DFT results

r²SCAN gives V5S8 [C2/m] a vibrational entropy (50 K) of 13 J/(mol K), a vibrational entropy (100 K) of 68 J/(mol K), a vibrational entropy (200 K) of 200 J/(mol K), a vibrational entropy (298 K) of 307 J/(mol K), a vibrational entropy (600 K) of 517 J/(mol K) and a vibrational entropy (1000 K) of 680 J/(mol K).
r²SCAN predicts that hexagonal Sn₆V₆Gd [P6/mmm] has a vibrational entropy (50 K) of 39 J/(mol K), a vibrational entropy (100 K) of 143 J/(mol K), a vibrational entropy (200 K) of 317 J/(mol K), a vibrational entropy (298 K) of 436 J/(mol K), a vibrational entropy (600 K) of 655 J/(mol K) and a vibrational entropy (1000 K) of 820 J/(mol K).
r2SCAN+rVV10 predicts that monoclinic ordered BaTe₀.₂S₀.₈ [C2/m] has a vibrational entropy (50 K) of 12.6 J/(mol K), a vibrational entropy (100 K) of 34.0 J/(mol K), a vibrational entropy (200 K) of 63.8 J/(mol K), a vibrational entropy (298 K) of 82.8 J/(mol K), a vibrational entropy (600 K) of 117.0 J/(mol K) and a vibrational entropy (1000 K) of 142.4 J/(mol K).
r²SCAN gives B3 BeS a vibrational entropy (50 K) of 0.6 J/(mol K), a vibrational entropy (100 K) of 4.6 J/(mol K), a vibrational entropy (200 K) of 17.0 J/(mol K), a vibrational entropy (298 K) of 29.6 J/(mol K), a vibrational entropy (600 K) of 58.6 J/(mol K) and a vibrational entropy (1000 K) of 82.8 J/(mol K). When BeS (F-43m) is measured, the standard entropy is 34 J/(mol K) (298 K).